Li2ScO2F (space group Pmmn) by r²SCAN -> electric field gradient Vzz at Sc -0.82 ×10²¹ V/m², asymmetry parameter of the electric field gradient at Sc 0.63, magnitude of e²qQ/h at the Sc site 4.39 MHz, Sc NQR frequency ν_NQR (highest line) 0.901 MHz, electric field gradient Vzz at F 1.03 ×10²¹ V/m², asymmetry parameter of the electric field gradient at F 0.23
gadolinium gallium garnet (space group Ia-3d, no. 230) by r²SCAN -> max. phonon frequency 735 cm-1, average phonon frequency 353 cm-1, Debye characteristic temperature from the first moment of the phonon spectrum 678 K, largest gap in the phonon spectrum 16 cm-1, zero-point energy 65.7 meV/atom, specific heat at constant volume at 298 K 0.379 J g⁻¹ K⁻¹ [measured: Debye temperature = 515 K (garnet, from elastic constants)]